{"compound": "InMgF6", "space_group": "Fm-3m, No. 225", "method": "DFT (r2SCAN)", "field gradient Vzz (Mg) [×10²¹ V/m²]": 0.00, "field gradient Vzz (In) [×10²¹ V/m²]": 0.00, "field gradient Vzz (F) [×10²¹ V/m²]": 5.66, "field gradient's asymmetry (F)": 0.00}
{"compound": "MnP2O8", "space_group": "C2/c, No. 15", "method": "r2SCAN+U", "field gradient Vzz (Mn) [×10²¹ V/m²]": 1.69, "field gradient's asymmetry (Mn)": 0.94, "quadrupole coupling size (Mn) [MHz]": 13.5, "highest NQR line (Mn) [MHz]": 3.60, "field gradient Vzz (P) [×10²¹ V/m²]": 3.27, "field gradient's asymmetry (P)": 0.17}
{"compound": "PuCsF5", "space_group": "C2/c, No. 15", "method": "r2SCAN+U", "field gradient Vzz (Cs) [×10²¹ V/m²]": -4.46, "field gradient's asymmetry (Cs)": 0.03, "quadrupole coupling size (Cs) [MHz]": 0.370, "highest NQR line (Cs) [MHz]": 0.079}
{"compound": "PuScBaO6", "space_group": "P-31c, No. 163", "method": "r2SCAN+U", "field gradient Vzz (Ba) [×10²¹ V/m²]": -7.42, "field gradient's asymmetry (Ba)": 0.00, "quadrupole coupling size (Ba) [MHz]": 42.4, "highest NQR line (Ba) [MHz]": 21.2, "field gradient Vzz (Sc) [×10²¹ V/m²]": 1.49, "field gradient's asymmetry (Sc)": 0.00}
{"compound": "Ba2BeN2", "space_group": "I4/mmm", "method": "DFT (r2SCAN)", "field gradient Vzz (Ba) [×10²¹ V/m²]": 17.2, "field gradient's asymmetry (Ba)": 0.00, "quadrupole coupling size (Ba) [MHz]": 98.2, "highest NQR line (Ba) [MHz]": 49.1, "field gradient Vzz (Be) [×10²¹ V/m²]": -1.64, "field gradient's asymmetry (Be)": 0.00}
{"compound": "PaPbNa2Cl8", "space_group": "P2/m, No. 10", "method": "r2SCAN+rVV10", "field gradient Vzz (Na) [×10²¹ V/m²]": 0.53, "field gradient's asymmetry (Na)": 0.57, "quadrupole coupling size (Na) [MHz]": 1.33, "highest NQR line (Na) [MHz]": 0.702, "field gradient Vzz (Pb) [×10²¹ V/m²]": -36.8, "field gradient's asymmetry (Pb)": 0.27}
{"compound": "MnAg6Br12", "space_group": "R-3, No. 148", "method": "r2SCAN+U+rVV10", "field gradient Vzz (Ag) [×10²¹ V/m²]": -3.29, "field gradient's asymmetry (Ag)": 0.57, "field gradient Vzz (Mn) [×10²¹ V/m²]": 0.14, "field gradient's asymmetry (Mn)": 0.00, "quadrupole coupling size (Mn) [MHz]": 1.09, "highest NQR line (Mn) [MHz]": 0.328}